MgIr2Sn2 (P4/nmm)
functional: AM05
unit cell volume: 200.5 Å³
number of atoms in the cell: 10

GeBi2In2Te7 (P-3m1)
functional: rVV10
unit cell volume: 400.3 Å³
number of formula units Z: 1
volume per atom: 33.36 Å³

Al2TeSe (R3m)
functional: PBE+D3(BJ)
unit cell volume (hexagonal axes): 328.5 Å³
number of atoms in the cell: 12

ScMnCo4 (F-43m)
functional: MACE-MPA-0 (machine-learned potential)
unit cell volume: 313.9 Å³
number of formula units Z: 4

BaCaTi2O6 (Fm-3m)
functional: rigid-ion Morse (force field)
unit cell volume: 486.3 Å³
number of formula units Z: 4

V2CP MAX phase (P63/mmc)
functional: PET-OMAD-S (machine-learned potential)
unit cell volume: 86.23 Å³
number of atoms in the cell: 8

hafnium(IV) silicate (P21)
functional: r²SCAN
unit cell volume (24 atoms): 483.1 Å³

Y2Sc2HfN5 (R-3m)
functional: PBEsol
unit cell volume (hexagonal axes): 370.8 Å³
number of atoms in the cell: 30
volume per atom: 12.36 Å³

Ti4Cu (I4/mmm)
functional: r²SCAN
unit cell volume (Z = 2): 160.7 Å³

La3NiAl5 (P-62m)
functional: PBEsol
unit cell volume (Z = 1): 198.3 Å³
volume per atom: 22.03 Å³

Sc2N (P63mc)
functional: r²SCAN
unit cell volume: 96.39 Å³
number of formula units Z: 2

B2 YZn (Pm-3m)
functional: MACE-MPA-0 (machine-learned potential)
unit cell volume: 45.73 Å³
number of formula units Z: 1

Rb2AuF (R-3m)
functional: HSE06
unit cell volume (hexagonal axes, 12 atoms): 382.9 Å³

Ir2Te (P63/mmc)
functional: PBEsol
unit cell volume (6 atoms): 109.8 Å³
volume per atom: 18.30 Å³

oxygen (P41212)
functional: SCAN+rVV10
unit cell volume: 127.9 Å³
number of atoms in the cell: 8

RbCoO2 (P4/nmm)
functional: r2SCAN+U
unit cell volume: 123.4 Å³
number of formula units Z: 2